{"compound": "orthorhombic C4H12AlF5N10", "space_group": "Fdd2, No. 43", "method": "r2SCAN+rVV10 shifted to the HSE06 gap", "onset of direct absorption at 1 per μm [eV]": 5.86, "calculated onset above band gap [eV]": 0.13, "onset of direct absorption at 10 per μm [eV]": 5.86, "direct absorption at 589 nm [per μm]": 0.00, "efficiency of an ideal solar cell 0.5 μm thick by direct absorption [%]": 0.0}
{"compound": "rhombohedral ordered Sn0.75Ge0.25S", "space_group": "R3, No. 146", "method": "r2SCANh", "volume [Å³/atom]": 26.5}
{"compound": "orthorhombic Mg2TiIr3", "space_group": "Cmmm, No. 65", "method": "r²SCAN", "colour CIELAB (L*)": 76, "colour CIELAB (a*)": 3, "colour CIELAB (b*)": 0.00, "colour CIELAB (C*)": 3}
{"compound": "face-centered cubic Rh(111) on top of cubic TmAu(110)", "method": "r2SCAN+rVV10", "work of separation [J/m²]": 3.98, "shortest distance across [Å]": 2.47, "contact potential [eV]": 1.60}
{"compound": "orthorhombic Ho2Ni2In", "space_group": "Cmmm, No. 65", "method": "r²SCAN", "remark": "4f levels left out", "calculated band gap [eV]": 0.00}
{"compound": "orthorhombic Na2HgPuO6", "space_group": "Pnnm, No. 58", "method": "r²SCAN", "sizes of spin moments (with spin-orbit coupling, Pu) [μB]": 0.97, "net spin moment (with spin-orbit coupling) [μB per formula unit]": 1.69}
{"compound": "triclinic Ag2AlFeCl6I2", "space_group": "P1, No. 1", "system": "SL with (m, n) = (1, 1)", "method": "GGA-PBEsol", "volume [Å³/atom]": 30.6}
{"compound": "hexagonal LiNbTeSe", "space_group": "P63mc, No. 186", "method": "HSE", "calculated band gap [eV]": 0.91}
{"compound": "rhombohedral ordered Zn0.5Mg0.5Se0.25Te0.75", "space_group": "R3m, No. 160", "system": "+2% [11-20] uniaxial strain", "method": "GW (G0W0@r2SCAN)", "calculated band gap [eV]": 2.71}
{"compound": "orthorhombic BaNiO2", "space_group": "Cmcm, No. 63", "method": "DD-r2SCANH with spin-orbit coupling", "excess of the least direct gap over the band gap by DD-r2SCANH [eV]": 0.00}
{"compound": "ScPt2Cu", "space_group": "Pmmm", "method": "r²SCAN", "width of hyperbolic range [eV]": 0.00, "mean interband ε2 from 800 to 2500 nm": 27}
{"compound": "cubic Sc6CBi2", "space_group": "Fm-3m, No. 225", "method": "r²SCAN", "interband ε2 (3 eV)": 12, "interband ε2 (5 eV)": 12}
{"compound": "cubic CrIr3", "space_group": "Pm-3m, No. 221", "system": "temperature: 600 K", "method": "r²SCAN", "remark": "metallic, and in good metals electrons carry most of the heat; by PBEsol, their part is 87 W/(m K) at 300 K; the lattice part leaves out scattering by electrons, so may be too high", "lattice thermal conductivity [W/(m K)]": 5.9, "isotopically pure lattice thermal conductivity [W/(m K)]": 6.0, "lattice thermal conductivity in 100 nm grains [W/(m K)]": 4.8, "lattice thermal diffusivity [mm²/s]": 2.0, "isochoric heat capacity [MJ/(m³ K)]": 2.96, "heat capacity weighted anharmonic linewidth percent of frequency": 1.6}
{"compound": "trigonal CaPdTeO6", "space_group": "P-31c, No. 163", "system": "temperature: 600 K", "method": "r²SCAN", "frequency below which heat is carried in 100 nm grains (50%) [cm-1]": 101, "frequency below which heat is carried in 100 nm grains (90%) [cm-1]": 221}
{"compound": "tetragonal LaRh2Al2", "space_group": "P4/nmm, No. 129", "method": "r²SCAN", "interband ε2 (0.5 eV)": 56, "interband ε2 (0.75 eV)": 51, "interband ε2 (1 eV)": 40, "interband ε2 (1.25 eV)": 30, "interband ε2 (1.5 eV)": 25, "interband ε2 (2 eV)": 19}
{"compound": "orthorhombic ordered Si0.5Ge0.5", "space_group": "Imm2, No. 44", "system": "at a pressure of 1 GPa", "method": "GGA-PBEsol", "volume [Å³/atom]": 22.2}
{"compound": "Tl2S", "space_group": "P-3m1", "method": "GGA-PBEsol", "remark": "doubtful: it relaxed to a cell whose proportions differ from the given one's by over 8%", "lowest optical phonon at the zone centre (negative if imaginary) [cm⁻¹]": 50.69}
{"compound": "TaRu3", "space_group": "Pm-3m", "method": "r²SCAN", "states at the Fermi level per eV per atom of its element (Ta 5d)": 0.52, "states at the Fermi level per eV per atom of its element (Ru 4d)": 1.03}
{"compound": "hexagonal YTiSi3", "space_group": "P63/mmc, No. 194", "method": "r²SCAN", "remark": "metallic, and in good metals electrons carry most of the heat", "bulk over shear modulus": 1.69, "longitudinal sound speed [km/s]": 7.00, "transverse sound speed [km/s]": 4.03, "mean sound speed [km/s]": 4.47, "Debye temperature [K]": 507, "minimum lattice thermal conductivity [W/(m K)]": 1.2}
{"compound": "orthorhombic MnB4", "space_group": "Pnnm, No. 58", "method": "r²SCAN", "shear modulus [GPa]": 264, "Young's modulus [GPa]": 602}
{"compound": "AgBiF4", "space_group": "I41md", "method": "r²SCAN", "electrons per atom (filled shells, Ag 4d)": 10, "band centre from the valence band top (filled shells, Ag 4d) [eV]": -0.79, "electrons per atom (filled shells, Bi 6s)": 1.9, "band centre from the valence band top (filled shells, Bi 6s) [eV]": -8.31, "electrons per atom (filled shells, Bi 6p)": 1.0, "band centre from the valence band top (filled shells, Bi 6p) [eV]": -5.17}
{"compound": "tetragonal Ca4PdZn", "space_group": "P4/mmm, No. 123", "method": "r²SCAN", "interband ε2 (3 eV)": 3.9, "interband ε2 (5 eV)": 3.5}
{"compound": "monoclinic Sc5NCl8", "space_group": "C2/m, No. 12", "method": "r²SCAN", "largest atomic moment [μB]": 0.29, "magnetisation [T]": 0.01, "size of the spin polarisation at Fermi level [%]": 20, "lead of parallel spins over the best other order [meV per magnetic atom]": 12}
{"compound": "NbPt9Sn2", "space_group": "P4/mmm", "method": "r²SCAN", "shear modulus [GPa]": 67.6, "Young's modulus [GPa]": 185, "Poisson ratio": 0.37, "density [g/cm³]": 17.9, "hydrostatic bulk modulus [GPa]": 229, "universal anisotropy index": 0.14}
{"compound": "monoclinic ordered CdAs0.25P0.75", "space_group": "P21, No. 4", "system": "temperature: 600, bands: hse06, carriers: holes, doping: 19", "method": "AMSET without the carriers' screening of phonons (r2SCAN's bands fitted to HSE06's, with spin-orbit coupling)", "mobility of holes at 600 K by AMSET [cm²/(V s)]": 42, "mobility of holes at 600 K by AMSET along the second-best axis [cm²/(V s)]": 39, "share of polar phonons in the pure crystal's scattering of holes at 600 K [%]": 99, "rate at which polar phonons scatter holes in the pure crystal at 600 K [per ps]": 84.7, "mobility with 10¹⁹ holes per cm³ at 600 K by AMSET [cm²/(V s)]": 38, "conductivity with 10¹⁹ holes per cm³ at 600 K by AMSET [S/cm]": 61}
{"compound": "hexagonal Ti2MnFe3", "space_group": "P63/mmc, No. 194", "method": "r2SCAN + spin-orbit coupling", "orbital moments (spins along c, Ti) [μB]": -0.012}
{"compound": "tetragonal SrPtAs", "space_group": "I41md, No. 109", "method": "r²SCAN", "formation energy [eV/atom]": -1.16}
{"compound": "MgGeP2", "space_group": "I-42d", "system": "+1.5% shear strain between [100] and [001]", "method": "LC-ωPBE+SOC", "remark": "without LO-TO splitting", "highest zone-center phonon [cm-1]": 434}
{"compound": "monoclinic Rb5LiNiSi2O8", "space_group": "C2/c, No. 15", "method": "r2SCAN+U", "field gradient Vzz (Li) [×10²¹ V/m²]": 0.147, "field gradient's asymmetry (Li)": 0.26, "quadrupole coupling size (Li) [MHz]": 0.142, "highest NQR line (Li) [MHz]": 0.072, "field gradient Vzz (Ni) [×10²¹ V/m²]": -23.8, "field gradient's asymmetry (Ni)": 0.05}
{"compound": "SmPt2Ge2", "space_group": "P4/nmm", "method": "r²SCAN", "mean Bader charge (Sm) [e]": 1.70, "mean Bader charge (Pt) [e]": -1.16, "mean Bader charge (Ge) [e]": 0.31}
{"compound": "rhombohedral GaAl2B2N5", "space_group": "R3m, No. 160", "method": "GGA-PBEsol", "static dielectric constant": 10.8}
{"compound": "ZrNbCSn", "space_group": "P-3m1", "method": "PET-MAD-S 1.6 (machine-learned potential)", "volume [Å³/atom]": 17.1}